Formula, Space group, Theory, net magnetic moment μ [Bohr magnetons per atom]
MnFe5B3, I4/mcm, r²SCAN, 1.34
Y2AuGa3, P3m1, r²SCAN, 0.00